Calculated properties

At the MACE-MPA-0 (machine-learned potential) level, cubic BiGa (No. 221) shows a cell volume V (Z = 1) of 51.12 Å³ and a volume per atom of 25.56 Å³. According to r2SCAN meta-GGA, triclinic AlNi8Pt6 (No. 2) has a volume of the unit cell (15 atoms) of 191.8 Å³ and a volume per atom of 12.79 Å³. According to r2SCAN meta-GGA, rhombohedral N2ScV (No. 166) has a conventional cell volume (hexagonal axes, 12 atoms) of 120.6 Å³. According to AM05, cubic Fe (No. 225) (remark: doubtful) has a volume of the unit cell (4 atoms) of 39.23 Å³. According to DFT (PBE), orthorhombic Li6PtS2 (No. 71) has a cell volume V of 292.5 Å³ and a number of formula units Z of 2. According to r2SCAN meta-GGA, monoclinic IrZr5 (No. 12) has a conventional cell volume of 254.8 Å³ and a number of atoms in the cell of 12. According to r2SCAN+rVV10, Cd4Sn2SiGeO12 (R-3) has a volume of the conventional unit cell (hexagonal axes) of 651.3 Å³ and a number of formula units Z of 3. At the PET-OMat-S (machine-learned potential) level, rhombohedral FeNaO6Sb2 (No. 146) (remark: not the ground state) shows a unit cell volume (hexagonal axes) of 418.7 Å³ and a number of formula units Z of 3. At the DFT (PBE) level, rhombohedral Ge2SeTe (No. 166) shows a unit-cell volume (hexagonal axes) of 302.3 Å³ and a number of formula units Z of 3. At the r2SCAN meta-GGA level, orthorhombic As2TaY2Zr (No. 71) shows a cell volume V of 255.5 Å³, a number of formula units Z of 2 and a volume per atom of 21.30 Å³. According to DFT (PBEsol), monoclinic Ca2Mn2O8V (No. 5) has a unit-cell volume (26 atoms) of 298.0 Å³. At the DFT-LDA level, Tl2LiMnH6 (P-3m1) shows a unit cell volume (10 atoms) of 107.6 Å³. At the DFT (PBEsol) level, hexagonal BiMn (No. 194) shows a unit-cell volume (4 atoms) of 86.73 Å³. At the PET-OMat-S (machine-learned potential) level, orthorhombic K2Te (No. 63) shows a unit cell volume (Z = 4) of 488.7 Å³ and a volume per atom of 40.73 Å³. According to HSE06 hybrid DFT, Ga2SbSe (C2/m) has a volume of the conventional unit cell (8 atoms) of 176.4 Å³ and a volume per atom of 22.05 Å³. At the PET-OMAD-S+D3(BJ) (machine-learned potential) level, rhombohedral Br3Sb (No. 148) shows a unit cell volume (hexagonal axes, 24 atoms) of 738.0 Å³.